Calculated properties

## Te2Ti6Zn [P-62m, hexagonal]
DFT (r2SCAN) results
calculated band-gap energy (incl. SOC): 0.00 eV

## NiZn2Al [P63/mmc]
DFT (r2SCAN) results
interband part of Im ε(ω) at a photon energy of 3 eV: 21
interband part of Im ε(ω) at a photon energy of 5 eV: 9.1

## FeO2Se4VY2 [C2/m, monoclinic]
HISS results
remark: doubtful: the cell isn't fully relaxed
magnetic moment: 0.30 μ_B/atom

## Cm2SeF4 [R-3m, rhombohedral]
DFT (r2SCAN) results
largest sphere-integrated spin magnetisation: 6.46 μB

## Al2BaTe4 [P4/nbm, tetragonal], tellurium-on-aluminum antisite defect (Te_Al), Wyckoff position 2d (0.75, 0.25, 0.5)
DD-RSH-CAM results
(-/2-) CTL above the VBM: 2.34 eV
(-/2-) CTL below the CBM: 0.27 eV
(2-/3-) CTL above the VBM: 2.46 eV
(2-/3-) CTL below the CBM: 0.15 eV

## Ge4STe3 [C2/m, monoclinic]
DFT (r2SCAN) results
average of the 6 shortest interatomic distances from the Ge site: 2.920 Å

## C18H32MnN2O8P2 [P-1, triclinic]
r2SCAN+rVV10 results
atomic volume: 8.8 Å3/atom

## AlGeSb [R-3m, rhombohedral]
hybrid DFT (HSE06) results
formation energy from the elements: -0.04 eV/atom